1. sphalerite-type CdSe: DFT-r2SCAN conventional cell volume (Z = 4) 230.8 Å³, volume per atom 28.85 Å³
2. SbSeSn [C2/m]: r2SCAN+rVV10 conventional cell volume 381.1 Å³, number of formula units Z 4, volume per atom 31.76 Å³
3. NTi: DFT-r2SCAN conventional cell volume (8 atoms) 76.22 Å³, volume per atom 9.527 Å³
4. 24R-SiC [R3m]: WC conventional cell volume (hexagonal axes, Z = 24) 503.8 Å³
5. AsBe2Sc3Si2 [P-6m2]: r2SCAN+rVV10 conventional cell volume 131.4 Å³, number of formula units Z 1, volume per atom 16.43 Å³
6. Ca3AtI5 [R3]: HSE06+D3 conventional cell volume (hexagonal axes) 1153 Å³, number of formula units Z 3, volume per atom 42.69 Å³
7. La2Ag3Zn [Cm]: r2SCAN+SOC conventional cell volume (Z = 2) 285.0 Å³
8. TaW7N8 [Fmm2]: DFT (LDA) conventional cell volume 640.3 Å³, number of atoms in the cell 64
9. Ga5N3PAs [Imm2]: DFT-PBEsol conventional cell volume 295.9 Å³, number of atoms in the cell 20
10. MoCoAl10 [R-3]: DFT (LDA) conventional cell volume (hexagonal axes, 36 atoms) 523.0 Å³, volume per atom 14.53 Å³
11. LaNS2Sc2 [P-3m1]: MACE-MPA-0 (machine-learned potential) conventional cell volume 106.0 Å³, number of formula units Z 1
12. CoGeMn [P63/mmc]: DFT-PBEsol conventional cell volume (Z = 2) 70.38 Å³
13. rocksalt CNb: optB86b-vdW conventional cell volume 89.43 Å³, number of atoms in the cell 8
14. AlVO4 [Cmcm]: TM conventional cell volume (24 atoms) 257.4 Å³, volume per atom 10.73 Å³
15. Al3B5N8 [P3m1]: PBE+D3(BJ) conventional cell volume 159.2 Å³, number of formula units Z 1
16. B2Ba2MgO6 [R-3m]: DFT-HSE06 conventional cell volume (hexagonal axes, Z = 3) 412.2 Å³
17. Cs2PdSe8 [I41/acd]: DFT-r2SCAN conventional cell volume 3046 Å³, number of atoms in the cell 88, volume per atom 34.61 Å³
18. Cs2SiF6 [Fm-3m]: LAK conventional cell volume 683.5 Å³, number of formula units Z 4, volume per atom 18.99 Å³
19. CoRu3Sc2 [R-3m]: DFT-r2SCAN conventional cell volume (hexagonal axes, 18 atoms) 279.7 Å³
20. scheelite-type BaO4W: BEEF-vdW conventional cell volume (24 atoms) 425.5 Å³, volume per atom 17.73 Å³
21. MgN4Zr3 [Pm-3m]: PET-OMat-S (machine-learned potential) conventional cell volume (8 atoms) 94.20 Å³
22. SSeZn2 [Pmc21]: Stillinger-Weber (force field) conventional cell volume 171.8 Å³, number of formula units Z 2
23. ordered Ta1.5Nb0.5SnSe6 [P1]: DFT-PBEsol conventional cell volume 442.5 Å³, number of atoms in the cell 18, volume per atom 24.59 Å³
24. C2ClLa2 [P3121]: DFT-r2SCAN conventional cell volume (15 atoms) 313.6 Å³
25. ZrWSe2Te2 [P2/m]: rVV10 conventional cell volume 155.6 Å³, number of atoms in the cell 6
26. Mg2NiS4 [Cmmm]: BEEF-vdW conventional cell volume (Z = 2) 266.0 Å³, volume per atom 19.00 Å³
27. Na3AgPu2Se6 [C2/m]: r2SCAN+rVV10 conventional cell volume (Z = 2) 597.4 Å³
28. Cs3RbSe6 [Cm]: MACE-MPA-0 (machine-learned potential) (remark: doubtful: it relaxed to a cell whose proportions differ from the given one's by over 8%) conventional cell volume 807.6 Å³, number of formula units Z 2
29. ilmenite-type O3SnTi: r2SCAN+rVV10 conventional cell volume (hexagonal axes, Z = 6) 455.7 Å³
30. Cr2GeNiO6 [R3]: r2SCAN+U conventional cell volume (hexagonal axes) 290.4 Å³, number of formula units Z 3
31. ordered In0.25Al0.75N [Amm2]: DFT-PBEsol conventional cell volume (16 atoms) 186.3 Å³
32. AgBr6NpTl [P-31c]: r2SCAN+U conventional cell volume (Z = 2) 660.4 Å³